DFT results

r2SCAN run on monoclinic Cr3Se4 (C2/m) finished: redness a* less yellowness b* = 5.4